Computed values

ZrO2 (P42/nmc); rigid-ion Morse (force field) (remark: doubtful: this method may have relaxed the cell to another structure than the given one); unit cell volume (Z = 2) 66.04 Å³
MgCu2Al (#12); optPBE-vdW; unit cell volume 115.2 Å³; number of formula units Z 2
RbMnInF6 (#74); PBE+U; unit cell volume (36 atoms) 684.4 Å³
alpha-cristobalite GeO2 (#92); DFT-PBEsol; unit cell volume 177.0 Å³; number of formula units Z 4
GaAl2P2As (P3m1); PET-MAD-S 1.6 (machine-learned potential); unit cell volume 127.4 Å³; number of atoms in the cell 6; volume per atom 21.23 Å³
MgCuAgI4 (#82); PBEsol+D3(BJ); unit cell volume 440.9 Å³; number of formula units Z 2
ScAuZn (#194); DFT-PBE; unit cell volume (Z = 2) 109.2 Å³
MgZnCu (#74); SevenNet-l3i5 (machine-learned potential); unit cell volume 185.0 Å³; number of atoms in the cell 12; volume per atom 15.42 Å³
HfTiMnPt (#99); DFT-HSE06; unit cell volume 62.48 Å³; number of atoms in the cell 4
ZrTe2 (#166); HSE06+D3(BJ); unit cell volume (hexagonal axes, 27 atoms) 763.3 Å³
Fe2BTe4O12 (I212121); r²SCAN+U; unit cell volume 1185 Å³; number of formula units Z 4
KLiCrO4 (I-4); DFT-HSE06; unit cell volume (14 atoms) 247.0 Å³
ZrTi2CoSi4 (Pm); DFT-PBEsol; unit cell volume (Z = 1) 119.0 Å³
wurtzite InAs; DFT-PBE; unit cell volume 118.4 Å³; number of atoms in the cell 4; volume per atom 29.60 Å³
CaScHf2N4 (#194); DFT-r2SCAN; unit cell volume (16 atoms) 195.0 Å³
TcTe7S4O27F (#1); r²SCAN+rVV10; unit cell volume (40 atoms) 576.4 Å³; volume per atom 14.41 Å³